At the DFT-PBEsol level, CuNiO2 (space group C2/m) (spins parallel) shows a net magnetic moment μ of 0.25 μB/atom.

At the HISS level, CrAl3 (space group I4/mmm) (remark: not the ground state) shows a net magnetic moment μ of 0.72 μB/atom.